Simulation summary

compound; symmetry; system; observed; method; remark; result
tetragonal Na₂BaSnO₄; I4̄2m; -; -; DFT-r2SCAN; -; "energy above the convex hull 65 meV atom⁻¹; cohesion energy 4.42 eV atom⁻¹; crystal density 4.75 g/cm^3; formation energy with SOC -2.066 eV atom⁻¹"
BiIn2WO8; Cmmm; -; -; DFT-r2SCAN; -; "average Bi Bader charge 2.29 e; average In Bader charge 2.04 e; average W Bader charge 3.14 e; average O Bader charge -1.19 e"
hexagonal Rb₃Nb₂Br₉; P6₃/mmc; (0001) surface plane, outermost layer Rb, subsurface 3 Br, from the bulk band edges; -; r2SCAN+rVV10; -; surface ionization potential 4.50 eV
B6As; R-3m; -; -; DFT-r2SCAN; -; formation energy -0.21 eV atom⁻¹
triclinic CsSbH₂Cl₈; P1̄; Sr substituting for Cs; -; r2SCAN+rVV10 with HSE06 band edges; -; "number of unpaired electrons in the +1 charge state 0.00; number of unpaired electrons in the 0 charge state 1; number of unpaired electrons in the -1 charge state 0.00"
CsEuBi; P4/nmm; -; -; r2SCAN+rVV10 shifted to the HSE06 gap; -; "calculated onset–gap separation (E_onset − E_gap) 0.16 eV; threshold energy for direct absorption of 10 per micrometer 1.67 eV; α_direct at λ = 589 nm 5.5 per μm; maximum theoretical PV efficiency for a 0.5-micrometer-thick absorber (direct absorption only) 28.0 %"
tetragonal Cs₄RbAgO₂Te; P4/mmm; -; -; AM05; doubtful: it includes the strain energy of another functional's geometry; formation energy -0.94 eV atom⁻¹
BaCaAmSbO6; C2/c; -; -; DFT-r2SCAN; -; "average volume of barium atoms by Bader partitioning 22.0 Å^3; average volume of calcium atoms by Bader partitioning 13.4 Å^3; average volume of americium atoms by Bader partitioning 17.3 Å^3; average volume of antimony atoms by Bader partitioning 9.1 Å^3; average volume of oxygen atoms by Bader partitioning 14.4 Å^3"
MgHgSn2P4; I-4; holes; -; HSE06+SOC; -; "thermopower at 900 K for a doping level of 1e+18 cm⁻³ 696 uV/K; thermopower at 900 K for a doping level of 1e+19 cm⁻³ 498 uV/K; thermopower at 900 K for a doping level of 1e+20 cm⁻³ 304 uV/K; thermopower at 900 K for a doping level of 1e+21 cm⁻³ 132 uV/K"
monoclinic Y₂Cr₂C₃; C2/m; -; -; DFT-r2SCAN; -; calculated E_gap 0.00 eV
tetragonal platinum manganese (MnPt); P4/mmm; dilute limit of Fe doping; -; DFT-r2SCAN; "it replaces Mn; with a chemical potential of -1.23 eV for the replaced atom"; solution energy E_sol (elemental solute reference) -0.02 eV
orthorhombic AgZn₃; Imm2; -; -; DFT-r2SCAN; -; average volume per atom 14.9 Å3/atom
tetragonal SrTi₂Pt₂; I4/mmm; -; -; DFT-r2SCAN; -; "shear modulus μ 43.7 GPa; modulus of elasticity 116 GPa; negative ratio of transverse to axial strain 0.32; crystal density 9.10 g/cm^3; B 108 GPa; AU 0.16"
MgCd4Hg3S8; P3m1; -; -; N12; -; calculated E_gap 0.70 eV
Ga3AlAs4; P3m1; N substituting for As (site 6 of 8), 1 in 24; Ga0.75Al0.25As (alloy, F-43m): band gap = 1.81 eV (film, 300 K, direct, reflectivity); Hartree-Fock; -; "calculated largest gap near EF 5.884 eV; calculated gap between the highest occupied and lowest unoccupied levels 5.884 eV"
AlTaO4; I41md; interstitial Al, in the growth that favours it most; -; r2SCAN with HSE06 band edges; further charges may be stable; energy of defect formation with the Fermi level at the gap centre -1.50 eV
wolframite indium orthotantalate; P2/c; -; -; B3LYP; -; "stiffness matrix element C33 309 GPa; stiffness matrix element C44 81.2 GPa; stiffness matrix element C66 66.5 GPa"
monoclinic Mn₃SnO₈; P2; -; -; r2SCAN+U; -; "per-atom electron population of the occupied Mn(3d) states 4.8; normalized first moment of the occupied Mn 3d projected density of states about the VBM -4.03 eV; per-atom electron population of the occupied Sn(5s) states 0.6; normalized first moment of the occupied Sn 5s projected density of states about the VBM -6.77 eV; per-atom electron population of the occupied Sn(5p) states 0.8; normalized first moment of the occupied Sn 5p projected density of states about the VBM -4.49 eV"
monoclinic La₂Zn₂Ge; C2/m; -; -; DFT-r2SCAN; -; "plasma frequency ωp 1.52 eV; root-mean-square Fermi velocity 2.87 ×10⁵ m/s; resistivity–mean free path product (ρλ) 66.8 ×10⁻¹⁶ Ω m²; minimum plasma frequency 1.33 eV; maximum plasma frequency 1.72 eV; product of resistivity and electron mean free path along the most favourable axis 54.0 ×10⁻¹⁶ Ω m²"
tetragonal MnFe₂PtNi₄; P4/mmm; -; -; MACE-MPA-0 (machine-learned potential); -; average volume per atom 12.1 Å3/atom
HfZr3O8; C222; -; -; ωB97X; -; calculated Eg (direct) 10.88 eV
LiAg2PSe4; I-4; -; -; DFT-r2SCAN; -; "energy above the convex hull 24 meV atom⁻¹; cohesion energy 3.00 eV atom⁻¹; crystal density 4.88 g/cm^3"
tetragonal Sr₃LaPd₄; P4/mmm; -; -; DFT-r2SCAN; -; "unscreened intraband plasma energy 3.87 eV; lowest of the three principal unscreened plasma energies 3.53 eV; position of the lowest plasmon resonance 9.80 eV; LSPR quality factor −ε′/ε″ (λ = 633 nm) 0.37; solar absorptance of an opaque sample 44 %; visible light transmittance of a 10 nm film 35 %"
gold(001)/yttrium fluoride (010) (β-YF3 type); -; -; -; r2SCAN+rVV10; -; metal–substrate distance 2.70 Å